[TM] tetragonal Mg3BeN2O in P4/mmm: unit cell volume = 71.09 Å³, number of atoms in the cell = 7
[r²SCAN+U+rVV10] trigonal NiTcSbO7 in P-3: unit cell volume = 262.8 Å³, number of atoms in the cell = 20
[DFT-r2SCAN] tetragonal ReMn2AlC in P4/mmm: unit cell volume = 63.15 Å³, number of atoms in the cell = 5, volume per atom = 12.63 Å³
[DFT-PBEsol] tetragonal MnNi2Si in P4/mmm: unit cell volume (Z = 1) = 45.27 Å³
[DFT-HSE06] rock-salt SnSe in Fm-3m: unit cell volume = 216.1 Å³, number of atoms in the cell = 8
[r²SCAN+U] monoclinic K5CaCu5O6 in C2/m: unit cell volume (Z = 4) = 1231 Å³
[HSE06+D3] hexagonal Lu5Ge3 in P63/mcm: unit cell volume = 353.3 Å³, number of formula units Z = 2
[r²SCAN+U] orthorhombic Zn2FeScO5 in Pbam: unit cell volume (72 atoms) = 830.2 Å³, volume per atom = 11.53 Å³
[DFT-r2SCAN] hexagonal RuIr3 in P63/mmc: unit cell volume = 112.4 Å³, number of formula units Z = 2
[r²SCAN+D3(BJ)] Zr2PtS4Se2 in C2/m: unit cell volume (18 atoms) = 404.1 Å³
[DFT (LDA)] monoclinic MgBeHg4S6 in Cm: unit cell volume (Z = 2) = 526.8 Å³, volume per atom = 21.95 Å³
[DFT-r2SCAN] MgZrPd2 in Cmmm: unit cell volume (16 atoms) = 276.3 Å³
[DFT-PBEsol] monoclinic NbSiO4 in P2: unit cell volume (18 atoms) = 319.6 Å³, volume per atom = 17.76 Å³
[DFT-PBEsol] rhombohedral copper gallium telluride in R-3m: unit cell volume (hexagonal axes) = 262.3 Å³, number of atoms in the cell = 12
[DFT-PBEsol] monoclinic BaHf2O5 in C2/m: unit cell volume = 703.8 Å³, number of formula units Z = 6, volume per atom = 14.66 Å³
[DFT-r2SCAN] Er6Cu16Al7 in Fm-3m: unit cell volume (Z = 4) = 1801 Å³